| Compound | Method | Valence offset (film less substrate) [eV] | Conduction offset (film less substrate) [eV] |
|---|---|---|---|
| Fm-3m Mg2Sn(111) on P4/nmm LaCuOS(101) | r2SCAN+rVV10 with HSE06 band edges | 2.22 | -0.59 |
| P3221 SiO2(01-11) on R-3m NaHF2(01-12) | r2SCAN+rVV10 with HSE06 band edges | 0.806 | -0.741 |
| ZnAl<sub>2</sub>O<sub>4</sub>(100)/Ba<sub>2</sub>SnO<sub>4</sub>(001) heterostructure | r2SCAN+rVV10 with HSE06 band edges | -2.19 | -0.57 |
| MgBr<sub>2</sub>(0001)/Sr<sub>2</sub>NI(0001) heterostructure | r2SCAN+rVV10 with HSE06 band edges | -1.97 | 0.686 |
| GeF<sub>2</sub>(011)/ThOSe(001) heterostructure | r2SCAN+rVV10 with HSE06 band edges | -1.31 | 2.52 |
| P63/mmc WSe2(0001) on Pnma TlAgTe(001) | r2SCAN+rVV10 with HSE06 band edges | -0.510 | 0.0260 |
| AgYTe<sub>2</sub>(001)/ZrGeO<sub>4</sub>(001) heterostructure | r2SCAN+rVV10 with HSE06 band edges | 3.97 | -0.416 |
| La<sub>2</sub>O<sub>2</sub>Se(0001)/Ta<sub>3</sub>N<sub>5</sub>(023) heterostructure | r2SCAN+rVV10 with HSE06 band edges | -0.103 | 0.923 |